DFT results

With r²SCAN+rVV10 with HSE06 band edges, we obtain for aluminum at the magnesium position (Al$_{\mathrm{Mg}}$) in Sr$_2$MgBiSb in #36 (in the growth that favours it most) a defect formation energy of the +1 charge state for E$_F$ at the valence band edge of -0.28 eV, a defect formation energy of the 0 charge state for E$_F$ at the valence band edge of 0.89 eV and a defect formation energy of the -1 charge state for E$_F$ at the valence band edge of 2.39 eV.

With r²SCAN, we obtain for HfGa2-type TiAl$_2$ (-0.75% biaxial strain in the (001) plane) a lattice parameter a of 3.920 Å, a unit-cell parameter c of 24.25 Å, a mass per unit volume of 3.632 g/cm3, an average nearest-neighbour interatomic distance of 2.720 Å, a shortest center-to-vertex distance in the Ti coordination polyhedron of 2.722 Å and a longest Ti bond length in the first coordination shell of 3.007 Å. Measurements on unstrained TiAl2 (I41/amd) find a density of 3.512 g/cm³ (X-ray density). Measurements on unstrained TiAl2 (r-TiAl2, HfGa2 type, I41/amd) find a = 3.971, c = 24.313 Å.

Calculations on zinc at the nickel position (Zn$_{\mathrm{Ni}}$) in LaNi$_2$Al$_5$ in #71 (1 in 8) with MACE-MPA-0 (machine-learned potential) yield a substitution energy of 1.40 eV.

Calculations on lacroixite (NaAl(PO$_4$)F) with r²SCAN yield a G of 76 GPa and an E-modulus of 188 GPa.

With r²SCAN, we obtain for Rh$_4$GeSb$_3$ in #6 a G of 66 GPa and an E-modulus of 173 GPa.

Calculations on RbBiSTe in R3m with WC (remark: doubtful) yield a harmonic mean of the directional hole effective masses of 0.336 m₀.

Calculations on DyCoC$_2$ in #38 with r²SCAN yield a per-atom electron population of the occupied Dy(5d) states of 2.0, a mean energy of the filled dysprosium 5d states measured from the Fermi level of -3.92 eV, a per-atom electron population of the occupied Co(3d) states of 7.8, a mean energy of the filled cobalt 3d states measured from the Fermi level of -1.85 eV, a per-atom electron population of the occupied C(2p) states of 3.3 and a mean energy of the filled carbon 2p states measured from the Fermi level of -5.17 eV.

With r²SCAN+rVV10, we obtain for amorphous In81Zn12Al7 oxide (remark: a learned potential made the glass) a minimum thermal conductivity at 300 K (Cahill-Pohl model) of 0.89 W m⁻¹ K⁻¹, a Cahill-Pohl lower limit to the thermal conductivity at high T of 1.0 W m⁻¹ K⁻¹, a longitudinal speed of sound of 5.00 km s⁻¹ and a v$_T$ of 2.46 km s⁻¹.